Simulation summary

cubic MgNbNi2 (Fm-3m, #225) by DFT-r2SCAN → saturation magnetic polarisation J_s 0.084 T, spin polarization at the Fermi level 0.0 %